Calculated properties

Within r2SCAN+rVV10, monoclinic CuLa₂O₆Zr [P2₁/c] is found to have a total magnetic moment per formula unit of 0.00 Bohr magnetons.
tetragonal CuNdSi [P4/nmm] was studied in AM05+U+SOC (remark: another spin order may be lower), where its magnetic moment equals 3.27 μB per formula unit.
hexagonal MnNbSi [P6̄2m] was studied in PBEsol (remark: other calculations of this phase find no net moment), where its total spin moment equals 0.65 μB per formula unit.
L11 PtCo [R-3m] was studied in LDA (remark: not the ground state), where its total magnetic moment equals 0.00 μB per formula unit.
Within WC, cubic CsF₃Mn is found to have a magnetic moment of 0.00 μB per formula unit.
Within r2SCAN, hexagonal NbP [P6̄m2] is found to have a total magnetic moment of 0.00 μB/formula unit.
YTiSi [P4/nmm] was studied in PBEsol, where its magnetic moment equals 0.00 μB per formula unit.
tetragonal FIPb [P4/nmm] was studied in r2SCAN+rVV10, where its net magnetic moment equals 0.00 μB/formula unit.